Computed values

When an aluminum vacancy in yttrium orthoaluminate [Pnma] is calculated with r²SCAN with HSE06 band edges, the luminescence band width at 300 K for capture of an electron by the defect with charge -2 is 0.67 eV.
We ran r²SCAN with HSE06 band edges on S on B's site in Sr3B2S6 [C2/c] and found that its luminescence band width at 300 K for capture of an electron by the defect with charge 0 is 0.50 eV.
We ran r²SCAN with HSE06 band edges on substitutional lanthanum on the strontium site in CuSrSbOSe2 [P21/m] and found that its spectral width of the emission at T = 300 K (h⁺ capture, initial q = -1) is 0.37 eV.
When V vacancy in GaVO4 [Cmcm] is calculated with r²SCAN with HSE06 band edges (remark: further charges may be stable), the spectral width of the emission at T = 300 K (h⁺ capture, initial q = -1) is 0.69 eV.